SiSe2 (space group Ibam); PET-MAD-S 1.6+D3(BJ) (machine-learned potential); conventional cell volume (12 atoms): 336.9 Å³